Computed values

1. VCo2Sn (Fm-3m): revPBE magnetic moment 2.96 μB/formula unit
2. HfCr3C2N2 (R-3m, rhombohedral): DFT (PBEsol) (remark: not the ground state; doubtful) magnetic moment 5.77 μB/formula unit
3. Al6WO12 (P-1): HSE06 hybrid DFT magnetic moment 0.00 μB/formula unit
4. Na2Mn2Cl7 (C2/m, monoclinic): r2SCAN+U+rVV10 magnetic moment 0.00 μB/formula unit
5. HgGe2Bi2 (Pm, monoclinic): r2SCAN+rVV10 magnetic moment 0.00 μB/formula unit
6. KV4(P4O13)(PO4)(P2O7) (P-1): r2SCAN+U magnetic moment 0.00 μB/formula unit
7. CoC8O4F4·4H2O (P-1, triclinic): r2SCAN+U+rVV10 magnetic moment 3.00 μB/formula unit
8. Sc5Zr2TiN8 (R-3m, rhombohedral): r2SCAN meta-GGA magnetic moment 0.00 μB/formula unit
9. RbMnPuCl6 (P-31c): r2SCAN+U magnetic moment 0.00 μB/formula unit
10. Y4InN5 (R-3m, rhombohedral): r2SCAN meta-GGA magnetic moment 0.00 μB/formula unit
11. InGaCuO4 (R3m): r2SCAN+D3(BJ) magnetic moment 1.01 μB/formula unit
12. bismuth thiophosphate (P-1, triclinic): r2SCAN+D4 magnetic moment 0.00 μB/formula unit
13. Cu2TeS3 (Cm, monoclinic): r2SCAN+rVV10 magnetic moment 0.00 μB/formula unit
14. Sc5Se7 (P-1, triclinic): r2SCAN+rVV10 magnetic moment 0.00 μB/formula unit
15. Na5Tm4Si4O16F (I-4, tetragonal): r2SCAN+rVV10 (remark: 4f moments left out) magnetic moment 0.00 μB/formula unit
16. CaLa2In2 (P4/mbm, tetragonal): r2SCAN meta-GGA magnetic moment 1.06 μB/formula unit
17. Fe3Sn2 (R-3m): mBEEF magnetic moment 6.78 μB/formula unit
18. hafnium(IV) nitride (Pnma, orthorhombic): r2SCAN meta-GGA magnetic moment 0.00 μB/formula unit
19. RbKTlFeO4 (I-4, tetragonal): PBEsol+U (remark: not the ground state) magnetic moment 5.00 μB/formula unit
20. VAu3 (Pm-3m, cubic): PBEsol+SOC (remark: other calculations of this phase find no net moment) magnetic moment 3.35 μB/formula unit
21. CdSb2O4 (P21/m, monoclinic): r2SCAN+rVV10 magnetic moment 0.00 μB/formula unit
22. V5Ge4 (Pnma, orthorhombic): DFT (PBEsol) (remark: the magnetic order is undecided) magnetic moment 0.48 μB/formula unit
23. Bi4Te2S (R-3m): rev-vdW-DF2 magnetic moment 0.00 μB/formula unit
24. YMn2Ga2C (P4/mmm): r2SCAN meta-GGA (remark: other calculations of this phase find no net moment) magnetic moment 5.35 μB/formula unit